Computed values

monoclinic LaDy₃S₆ (P2₁/m), at T = 600 K; r2SCAN; frequency below which heat is carried (50%): 42 cm-1; frequency below which heat is carried (90%): 103 cm-1
monoclinic AgBiO₂ (P2₁/m), at T = 300 K; r²SCAN+rVV10; frequency below which heat is carried (50%): 36 cm-1; frequency below which heat is carried (90%): 213 cm-1
rhombohedral La₂MgRuO₆ (R3̄), at T = 300 K; r2SCAN; frequency below which heat is carried (50%): 67 cm-1; frequency below which heat is carried (90%): 410 cm-1
monoclinic SrCa(O₂)₂ (C2), at T = 300 K; r2SCAN; frequency below which heat is carried (50%): 75 cm-1; frequency below which heat is carried (90%): 186 cm-1
cubic Cu₆MnTaSe₈ (F4̄3m), at T = 300 K; r2SCAN; frequency below which heat is carried (50%): 30 cm-1; frequency below which heat is carried (90%): 49 cm-1
orthorhombic Ca₃AlSb₃ (Pnma), at T = 600 K; r²SCAN+rVV10; frequency below which heat is carried (50%): 41 cm-1; frequency below which heat is carried (90%): 88 cm-1
orthorhombic Ca₂MnAlSe₅ (Cmc2₁), at T = 300 K; r2SCAN; frequency below which heat is carried (50%): 46 cm-1; frequency below which heat is carried (90%): 131 cm-1
orthorhombic GeSi (Pmma), at T = 300 K; r2SCAN; frequency below which heat is carried (50%): 61 cm-1; frequency below which heat is carried (90%): 152 cm-1
BiMnO(PO4) (P-1), at 300 K; r²SCAN+U; frequency below which heat is carried (50%): 38 cm-1; frequency below which heat is carried (90%): 157 cm-1
beta-CeS₂, at T = 300 K; r2SCAN; frequency below which heat is carried (50%): 51 cm-1; frequency below which heat is carried (90%): 125 cm-1
orthorhombic Ta₂S (Pbcm), at T = 300 K; r2SCAN; frequency below which heat is carried (50%): 56 cm-1; frequency below which heat is carried (90%): 153 cm-1
triclinic BiVO(PO₄) (P1̄), at T = 300 K; r²SCAN+U; frequency below which heat is carried (50%): 43 cm-1; frequency below which heat is carried (90%): 157 cm-1